Simulation summary

At the r2SCAN level, Cd2Zn3Se3Te2 in R3m (-0.5% biaxial strain in the (11-20) plane) shows an ε<sub>zz</sub> (z normal to the (11-20) plane) of 0.431 %.
At the r2SCAN level, Al<sub>3</sub>PAsSb in P3m1 ((11-20)-plane biaxial strain: +2.4%) shows an ε<sub>zz</sub> (z normal to the (11-20) plane) of -1.241 %.
At the r2SCAN level, MgHCl in P6<sub>3</sub>/mmc ((11-20)-plane biaxial strain: +2.25%) shows an ε<sub>zz</sub> (z normal to the (11-20) plane) of -2.561 %.